With HSE06, we obtain for SbScO3 (R3m, No. 160) a volume of the unit cell (hexagonal axes) of 222.2 Å³ and a number of atoms in the cell of 15. Calculations on Ta2MnOs (P4/mmm, No. 123) with GGA-PBEsol yield a volume of the unit cell (Z = 1) of 59.26 Å³ and a volume per atom of 14.82 Å³. With PET-OMat-S (machine-learned potential), we obtain for ScHfAu4 (C2/m, No. 12) a volume of the unit cell (Z = 2) of 223.9 Å³. Calculations on Hf3Sc3Ru4Ga2 (I4/mmm, No. 139) with TM yield a volume of the unit cell (Z = 2) of 407.2 Å³. With r²SCAN, we obtain for Mg2Cu6Sb5 (I4/mmm, No. 139) a volume of the unit cell (26 atoms) of 557.4 Å³ and a volume per atom of 21.44 Å³. Calculations on Ag5Au4Zn2 (C2/m, No. 12) with r²SCAN yield a volume of the unit cell of 368.5 Å³, a number of atoms in the cell of 22 and a volume per atom of 16.75 Å³. With LDA, we obtain for Sc2InN3 (Immm, No. 71) a volume of the unit cell of 136.6 Å³ and a number of atoms in the cell of 12. With r²SCAN, we obtain for Ba7In4 (P-6m2, No. 187) a volume of the unit cell (Z = 1) of 500.2 Å³. With HSE06, we obtain for Ca2LaYGa4Si3Ge (Cm) a volume of the unit cell of 526.8 Å³ and a number of formula units Z of 2. With SevenNet-0 (machine-learned potential), we obtain for Y2Sb4O8BrCl (I4/mmm, No. 139) a volume of the unit cell of 525.2 Å³ and a number of formula units Z of 2. Calculations on BaMgSn2Se6 (P-31m) with r²SCAN yield a volume of the unit cell (Z = 1) of 305.5 Å³ and a volume per atom of 30.55 Å³. Calculations on Ti2GeO6 (C222, No. 21) with PET-OMAD-S (machine-learned potential) yield a volume of the unit cell (18 atoms) of 337.5 Å³.